DFT results

At the r²SCAN+rVV10 level, LaLuO4Sr (space group Pmc2_1, no. 26) shows a volume of the conventional unit cell of 214.2 Å³ and a number of formula units Z of 2.
According to r2SCAN meta-GGA, Ca2S4Si (space group Ama2, no. 40) has a volume of the conventional unit cell (Z = 4) of 636.2 Å³.
According to r²SCAN+rVV10, Cl8Ge2Ti (space group C2/m, no. 12) has a volume of the conventional unit cell of 566.0 Å³ and a number of formula units Z of 2.
According to rVV10, GeIr (space group C2/m, no. 12) has a volume of the conventional unit cell of 270.9 Å³, a number of atoms in the cell of 16 and a volume per atom of 16.93 Å³.
According to r²SCAN+rVV10, Ge5Te6 (space group R-3m, no. 166) has a volume of the conventional unit cell (hexagonal axes) of 891.3 Å³ and a number of formula units Z of 3.
According to r2SCAN meta-GGA, AlCu (space group Pmmn, no. 59) has a volume of the conventional unit cell (Z = 2) of 52.81 Å³.
At the r2SCAN meta-GGA level, Cu3Ni2 (space group P4_132, no. 213) shows a volume of the conventional unit cell (20 atoms) of 225.4 Å³.
According to DFT (PBE), 4H-Si has a volume of the conventional unit cell of 163.3 Å³, a number of atoms in the cell of 8 and a volume per atom of 20.42 Å³.
At the DFT (PBEsol) level, AgNi2Ti (space group Fm-3m, no. 225) shows a volume of the conventional unit cell of 208.6 Å³ and a number of formula units Z of 4.
At the DFT (PBEsol) level, Li2SbSe3TeY (space group Pm, no. 6) shows a volume of the conventional unit cell of 189.5 Å³ and a number of atoms in the cell of 8.
According to r2SCAN meta-GGA, B4IrSc (space group Cmmm, no. 65) has a volume of the conventional unit cell (Z = 4) of 229.4 Å³.
According to DFT (PBE), HfN4Si2 (space group Cc, no. 9) has a volume of the conventional unit cell (28 atoms) of 305.5 Å³.
At the Stillinger-Weber (force field) level, Hg2S3Se2TeZn4 (space group C2, no. 5) shows a volume of the conventional unit cell (24 atoms) of 576.0 Å³ and a volume per atom of 24.00 Å³.
At the r2SCAN meta-GGA level, LaN2Th (space group R-3m, no. 166) shows a volume of the conventional unit cell (hexagonal axes, 12 atoms) of 215.0 Å³.
At the MACE-MPA-0 (machine-learned potential) level, RuTaTi4 (space group C2/m, no. 12) shows a volume of the conventional unit cell of 194.9 Å³ and a number of formula units Z of 2.
At the r²SCAN+rVV10 level, La3CSb (space group Cmcm) shows a volume of the conventional unit cell (20 atoms) of 557.0 Å³.
According to DFT (PBEsol), CuMo2Ru (space group P4mm, no. 99) has a volume of the conventional unit cell of 55.92 Å³ and a number of formula units Z of 1.
At the r²SCAN+rVV10 level, Cs2F7Pa (space group Cmme, no. 67) shows a volume of the conventional unit cell (40 atoms) of 903.6 Å³.
At the AM05 level, La4O2S2Se3 (space group Amm2, no. 38) shows a volume of the conventional unit cell (Z = 2) of 544.2 Å³.
At the DFT (PBEsol) level, TiPt3Si3Ge (space group Pm) shows a volume of the conventional unit cell of 123.0 Å³ and a number of atoms in the cell of 8.
According to DFT (PBEsol), antiperovskite Co4N has a volume of the conventional unit cell (5 atoms) of 49.94 Å³.
According to HSE06 hybrid DFT, MgSiO3 post-perovskite (space group Cmcm) has a volume of the conventional unit cell (Z = 4) of 161.6 Å³.
At the revPBE+D3(BJ) level, NaCl-type AsIn shows a volume of the conventional unit cell of 180.9 Å³ and a number of formula units Z of 4.
According to r²SCAN+rVV10, Al4As2S3 (space group Cmc2_1, no. 36) has a volume of the conventional unit cell of 812.5 Å³ and a number of formula units Z of 4.
At the r²SCAN+rVV10 level, Bi2Sb4Te3 (space group P-3m1, no. 164) shows a volume of the conventional unit cell of 298.1 Å³, a number of formula units Z of 1 and a volume per atom of 33.12 Å³.
At the MACE-MPA-0 (machine-learned potential) level, AuBiRb2 (space group Cmcm, no. 63) shows a volume of the conventional unit cell of 652.3 Å³ and a number of formula units Z of 4.
At the DFT (PBE) level, B2Ca3Ni7 (space group R-3m, no. 166) shows a volume of the conventional unit cell (hexagonal axes, Z = 3) of 489.6 Å³.
According to SevenNet-0 (machine-learned potential), Rb2FCl (space group P4/mbm) has a volume of the conventional unit cell (8 atoms) of 231.6 Å³.
According to HSE06+D3, CClN (space group Imm2, no. 44) has a volume of the conventional unit cell of 137.8 Å³ and a number of formula units Z of 2.
According to PET-OMat-S (machine-learned potential), LaMnRuSi2 (space group I-4m2, no. 119) has a volume of the conventional unit cell of 176.4 Å³ and a number of atoms in the cell of 10.
According to HSE06 hybrid DFT, Y2VAsO8 (space group I-4m2) has a volume of the conventional unit cell of 316.3 Å³, a number of formula units Z of 2 and a volume per atom of 13.18 Å³.
According to DFT (PBEsol), InMoO4 (space group I4_1md, no. 109) has a volume of the conventional unit cell (24 atoms) of 287.4 Å³ and a volume per atom of 11.97 Å³.